Computed values

According to r²SCAN+rVV10, ScB2(10-11) on top of CaS(100) has a shortest distance across of 2.00 Å and an interface dipole of 1.57 eV.

At the r²SCAN+rVV10 level, TaO2(100) on top of Nb2O5(100) shows a shortest distance across of 2.00 Å and an interface dipole of -0.261 eV.

At the r²SCAN+rVV10 level, Zr2Ni(101) on top of YF3(010) shows a shortest distance across of 2.17 Å and an interface dipole of 0.52 eV.

At the r²SCAN+rVV10 level, In2O3(100) on top of Ba4Sb2O(001) shows a shortest distance across of 2.11 Å.

At the r²SCAN+rVV10 level, PtGe2(010) on top of KBr(100) shows a shortest distance across of 3.09 Å and an interface dipole of 0.968 eV.

According to r²SCAN+rVV10, I4/mmm TiH2(112) on I-42d AgGaTe2(110) has a shortest distance across of 2.30 Å and an interface dipole of -1.26 eV.

According to r²SCAN+rVV10, Mo2GaC(0001) on top of cubic HfO2(111) has a shortest distance across of 2.15 Å and an interface dipole of 0.0866 eV.

At the r²SCAN+rVV10 level, P-3m1 Sb2Te(0001) on I-42d CuPN2(100) shows a shortest distance across of 2.14 Å and an interface dipole of -0.71 eV.

According to r²SCAN+rVV10, TiN(100) on top of Ar(100) has a shortest distance across of 3.43 Å and an interface dipole of 0.243 eV.

According to r²SCAN+rVV10, I-42d ZnSiAs2(100) on F-43m ZnS(100), fit 2 has a shortest distance across of 2.31 Å.

According to r²SCAN+rVV10, Ta2B(101) on top of NbAs2(001) has a shortest distance across of 2.30 Å and a contact potential of -0.357 eV.

According to r²SCAN+rVV10, Hf3Ge2(110) on top of ZrS2(0001) has a shortest distance across of 2.29 Å and an interface dipole of -0.89 eV.

According to r²SCAN+rVV10, CrSi2(10-10) on top of GeSe(001) has a shortest distance across of 2.32 Å.

At the r²SCAN+rVV10 level, P63/mmc C(0001) on I-42d CaGeN2(110) shows a shortest distance across of 3.05 Å and an interface dipole of -0.0620 eV.

According to r²SCAN+rVV10, P4/mmm NbRu(101) on F-43m AlP(110) has a shortest distance across of 2.43 Å and an interface dipole of 0.174 eV.

According to r²SCAN+rVV10, Pr(0001) on top of SrWO4(101) has a shortest distance across of 2.31 Å and an interface dipole of 1.93 eV.

At the r²SCAN+rVV10 level, Y2C(0001) on top of Se(10-10) shows a shortest distance across of 2.67 Å and an interface dipole of -0.930 eV.

At the r²SCAN+rVV10 level, P6222 NbGe2(10-11) on Pca21 ZrO2(100) shows a shortest distance across of 2.03 Å and an interface dipole of -0.24 eV.

At the r²SCAN+rVV10 level, SrAg5(10-10) on top of TiO2(101) [I4_1/amd] shows a shortest distance across of 2.42 Å and an interface dipole of -1.90 eV.

At the r²SCAN+rVV10 level, tetragonal YSi2(001) on top of NaCl(100) shows a shortest distance across of 3.03 Å and an interface dipole of 0.619 eV.

According to r²SCAN+rVV10, Cu(111) on top of rhombohedral Al2O3(01-12), lattice match 3 has a shortest distance across of 2.04 Å and an interface dipole of 0.819 eV.

At the r²SCAN+rVV10 level, SrGa4(101) on top of K2PtS2(011) shows a shortest distance across of 2.94 Å and an interface dipole of 0.48 eV.

At the r²SCAN+rVV10 level, NbAs(001) on top of NiSi(011), lattice match 3 shows a shortest distance across of 2.37 Å.

According to r²SCAN+rVV10, Au(111) on top of rhombohedral GeTe(11-20) has a shortest distance across of 2.54 Å and an interface dipole of 0.641 eV.

At the r²SCAN+rVV10 level, Cmcm ZrSi2(001) on C2/c SrGa4O7(100), fit 2 shows a shortest distance across of 1.82 Å and an interface dipole of -0.833 eV.

According to r²SCAN+rVV10, Cmcm TiSi2(010) on Fm-3m LiF(100) has a shortest distance across of 2.29 Å and an interface dipole of 1.86 eV.

At the r²SCAN+rVV10 level, I4/mmm WSi2(101) on I4/mmm Ba2ZrO4(001) shows a shortest distance across of 1.78 Å and an interface dipole of 4.26 eV.

According to r²SCAN+rVV10, Hf3AlN(001) on top of cubic CdSe(110) has a shortest distance across of 2.64 Å and an interface dipole of -0.93 eV.

According to r²SCAN+rVV10, Al(111) on top of CdO(100) has a shortest distance across of 1.85 Å and an interface dipole of 0.74 eV.

According to r²SCAN+rVV10, R3c LiTaO3(11-20) on P-3m1 CaCd2Sb2(10-11) has a shortest distance across of 2.24 Å.

At the r²SCAN+rVV10 level, TiB(001) on top of Tl2O(0001) shows a shortest distance across of 2.58 Å and an interface dipole of -0.02 eV.

According to r²SCAN+rVV10, cubic CdS(110) on top of AlP(100) has a shortest distance across of 2.16 Å and an interface dipole of -1.02 eV.